[r2SCAN shifted to the HSE06 gap] Cd1 Li2 O4 Pb1 in #121: calculated absorption edge offset above Eg = 0.06 eV, energy at which direct absorption first reaches 10 per micrometre = 2.58 eV, direct absorption coefficient at 589 nm = 1.1 per μm, ideal solar cell efficiency for a 0.5 μm thick absorber with direct absorption only = 19.9 %
[Stillinger-Weber (force field)] Hg2Cd2Se3Te in Pm, +1.5% biaxial strain in the (100) plane, other dimensions held: lowest optical phonon frequency at Γ (imaginary shown as negative) = 51.04 cm⁻¹
[r2SCAN] CrFeRuGe in F-43m: Cr 3d partial density of states at the Fermi level per eV per Cr atom = 0.13, Fe 3d partial density of states at the Fermi level per eV per Fe atom = 0.11, Ru 4d partial density of states at the Fermi level per eV per Ru atom = 0.062, Ge 4s partial density of states at the Fermi level per eV per Ge atom = 0.002, Ge 4p partial density of states at the Fermi level per eV per Ge atom = 0.019
[r2SCAN] Fe3 Ir1 in #225: modulus of elasticity in shear = 94.1 GPa, Young's modulus (Y) = 247 GPa, Poisson's ratio (μ) = 0.31, theoretical density = 11.7 g/cm^3, K = 222 GPa, universal elastic anisotropy index = 0.37